According to DFT (r2SCAN), Heusler ScNi$_2$Al has a mean phonon frequency (Sc) of 245 cm-1, a mean phonon frequency (Ni) of 147 cm-1 and a mean phonon frequency (Al) of 272 cm-1.